PET-OMat-S (machine-learned potential) gives trigonal Ti3MoGe2 [P-3m1] a ΔE_f of -0.5 eV/atom.
PET-MAD-S 1.6 (machine-learned potential) gives monoclinic CsInZrF6 [C2] a ΔE_f of -3.4 eV/atom.
r²SCAN+rVV10 predicts that BaSrAsI [R3m] has a K/μ of 1.68, a longitudinal wave speed c_L of 3.36 km s⁻¹, a S-wave velocity V_S of 1.94 km s⁻¹, a mean acoustic wave velocity of 2.15 km s⁻¹, a Debye temperature T_D of 190 K and a minimum lattice thermal conductivity κ_min of 0.35 W/(m·K).
r²SCAN+rVV10 predicts that triclinic C10H20N2O2 [P-1] has a conduction-band density-of-states effective mass of 10 m_0, an effective density of states in the conduction band at 300 K of 8.4e+20 per cm³, an energy separation to the next conduction band of 0.05 eV, a hole effective mass of 16 m_0, a hole density-of-states effective mass of 13 m_0 and an effective density of states in the valence band at 300 K of 1.1e+21 per cm³.
r²SCAN predicts that tetragonal Sc2NiIr [P4/mmm] has a Sc 3d contribution to N(E_F) in states per eV per Sc atom of 0.34, a Ni 3d contribution to N(E_F) in states per eV per Ni atom of 0.50 and an Ir 5d contribution to N(E_F) in states per eV per Ir atom of 0.19.
r²SCAN gives Ca2AlO4 [I4/mmm] a G of 67.4 GPa, a Young's modulus of elasticity of 175 GPa, a negative ratio of transverse to axial strain of 0.30, a mass density of 3.54 g/cm3, an inverse volume compressibility of 143 GPa and a universal elastic anisotropy (A_U) of 0.27.
r²SCAN with the coupling to phonons predicts that La2YMg2 [R-3m] (spin-orbit: if heavy) has a γ (r2SCAN, with SOC correction if any) of 16.11 mJ/(mol K²).
r²SCAN+rVV10 predicts that hexagonal YbAgBi [P6_3mc] has a DOS at E_F of 0.18 per eV per atom.
r²SCAN gives tetragonal Li2RuO4 [P4_122] a theoretical band gap of the insulating spin channel of 1.91 eV.
r²SCAN+D3(BJ)-ATM gives monoclinic C3H9ISn [P2_1/m] (remark: doubtful) a direction-averaged hole mass m_h (harmonic mean) of 3.288 m_0.
HSE06 gives monoclinic Mg2V3O8 [C2/m] a theoretical VBM–CBM gap of 2.3 eV.
TASK predicts that the neutral hydrogen interstitial (H_i) in orthorhombic MgZnGa2Al2O8 [Imm2] (supercell size: 28 atoms) has a theoretical largest energy gap near the Fermi level of 1.902 eV and a theoretical energy of the lowest unoccupied state relative to the highest occupied state of 1.902 eV.